{"compound": "BaGe₃Te₄", "space_group": "Pm", "method": "evGW0@r²SCAN", "lowest photon energy hν with α ≥ 10 μm⁻¹ [eV]": 1.574, "reflectance (589 nm) [%]": 43.35, "RI at 589 nm": 4.311, "k (589 nm)": 1.495, "RI at 193 nm": 1.204, "k (193 nm)": 2.022}
{"compound": "TiSeS₄", "space_group": "P2/m", "system": "-3.6% (100) biaxial strain, out-of-plane dimension fixed", "method": "DFT-LDA", "lowest photon energy hν with α ≥ 10 μm⁻¹ [eV]": 0.911, "reflectance (589 nm) [%]": 38.52, "RI at 589 nm": 3.463, "k (589 nm)": 1.617, "RI at 193 nm": 0.896, "k (193 nm)": 2.041}
{"compound": "Zr₂SOH₂Br₂", "space_group": "Pm", "system": "[100], [010] shear strain component = +3.6%", "method": "r²SCAN+rVV10", "lowest photon energy hν with α ≥ 10 μm⁻¹ [eV]": 2.964, "reflectance (589 nm) [%]": 21.71, "RI at 589 nm": 2.745, "k (589 nm)": 0.000, "RI at 193 nm": 2.131, "k (193 nm)": 1.767}
{"compound": "YMoN₃", "space_group": "Ama2", "method": "DFT (PBEsol)", "lowest photon energy hν with α ≥ 10 μm⁻¹ [eV]": 1.954, "RI at 589 nm": 3.614, "RI at 193 nm": 2.138, "k (193 nm)": 1.790}